Calculated properties

compound	symmetry	case	functional	result
Pt<sub>3</sub>Zn<sub>2</sub>Ga	Pmmm, orthorhombic	spin-orbit: if heavy	Ziman's formula (on r²SCAN's electron-phonon coupling, with PBEsol's spin-orbit correction)	(1/ρ)(dρ/dT) of the phonon-limited resistivity at room temperature in r2SCAN with any SOC correction 0.344 % per K
lithium titanyl phosphate	Pnma, orthorhombic	holes	HSE06 with spin–orbit coupling	Seebeck coefficient at 900 K and a carrier concentration of 1e+18 cm⁻³ 794 μV K⁻¹; Seebeck coefficient at 900 K and a carrier concentration of 1e+19 cm⁻³ 595 μV K⁻¹; Seebeck coefficient at 900 K and a carrier concentration of 1e+20 cm⁻³ 397 μV K⁻¹; Seebeck coefficient at 900 K and a carrier concentration of 1e+21 cm⁻³ 200 μV K⁻¹